Calculated properties

formula; symmetry; theory; result
trigonal BaAl2SnO6; P-3m1; rVV10; "cell volume V 133.1 Å³; number of atoms in the cell 10"
tetragonal LiZnH2; P4/mmm; vdW-DF; "cell volume V 39.28 Å³; number of atoms in the cell 4"
CaPb3; Pm-3m; r²SCAN; "cell volume V 118.6 Å³; number of atoms in the cell 4"
tetragonal Sr2Pd4ZnSb3; P-4m2; r²SCAN; "cell volume V 223.9 Å³; number of formula units Z 1; volume per atom 22.39 Å³"
Sr2ZnTeO6; R-3; r2SCAN+U; "cell volume V (hexagonal axes) 377.4 Å³; number of formula units Z 3; volume per atom 12.58 Å³"
tetragonal YAlV2O8; I-4; SevenNet-0 (machine-learned potential); "cell volume V 264.7 Å³; number of formula units Z 2"
trigonal Al2B; P-3m1; DFT-LDA; cell volume V (6 atoms) 73.59 Å³
pyrochlore Y2Hf2O7; Fd-3m; AM05; "cell volume V 1124 Å³; number of formula units Z 8; volume per atom 12.77 Å³"
tetragonal NaV2S2O; P4/mmm; MACE-MPA-0 (machine-learned potential); "cell volume V (6 atoms) 107.3 Å³; volume per atom 17.88 Å³"
orthorhombic AlTaO4; Cmmm; DFT-LDA; "cell volume V 121.3 Å³; number of atoms in the cell 12; volume per atom 10.11 Å³"
tetragonal Ti3PtZn2; P4mm; r²SCAN; "cell volume V 93.13 Å³; number of formula units Z 1; volume per atom 15.52 Å³"
monoclinic Sr4N4ClF; C2; r²SCAN; "cell volume V (20 atoms) 378.3 Å³; volume per atom 18.91 Å³"
tetragonal BaAgCdGaPo4; I-4; HSE06+D3; cell volume V (Z = 2) 526.1 Å³
tetragonal MoSiAs; P4/nmm; r2SCAN+SOC; "cell volume V 92.17 Å³; number of atoms in the cell 6; volume per atom 15.36 Å³"
hexagonal Ag3Cu; P-6m2; EAM (force field); "cell volume V 63.31 Å³; number of formula units Z 1"
cubic BiAs; F-43m; GGA-PBEsol; cell volume V (8 atoms) 287.9 Å³
orthorhombic La2AgScTe5; Cmc2_1; r2SCAN+rVV10; cell volume V (Z = 4) 1081 Å³
monoclinic RuVTe3; P2_1/m; r2SCAN+rVV10; cell volume V (Z = 2) 252.6 Å³
trigonal Mg2Ga2Se4S; P-3m1; rev-vdW-DF2; "cell volume V 206.5 Å³; number of atoms in the cell 9; volume per atom 22.95 Å³"
RuCoGa2; C2/m; SevenNet-l3i5 (machine-learned potential); "cell volume V 105.1 Å³; number of formula units Z 2; volume per atom 13.14 Å³"
tetragonal GaAlBi2; P-4m2; GGA-PBEsol; cell volume V (4 atoms) 129.8 Å³
orthorhombic Cs2Li3GaO4; Ibam; HSE; "cell volume V (40 atoms) 597.2 Å³; volume per atom 14.93 Å³"
BaAg4Sb2; R-3m; MACE-MPA-0 (machine-learned potential); cell volume V (hexagonal axes, Z = 3) 528.3 Å³
orthorhombic Au2B; Pnnm; r2SCAN-L; "cell volume V 95.22 Å³; number of atoms in the cell 6"